First-principles data

compound  space group  system  functional  remark  ZPL for capture of a valence-band hole (initial charge state +1) [eV]  Franck–Condon shift for hole capture at charge +1 [eV]  mean phonon energy ħω for hole capture at q = +1 [meV]  lower-bound estimate of the Huang–Rhys parameter S for hole trapping in charge state +1  classical NMP hole-capture barrier (initial charge state +1) [eV]  luminescence peak if a centre of charge +1 captures a hole radiatively [eV]
MgMoO4·H2O  No. 2  Mg_i defect  r2SCAN with HSE06 band edges  further charges may be stable  4.04  1.03  89  11.6  2.21  3.01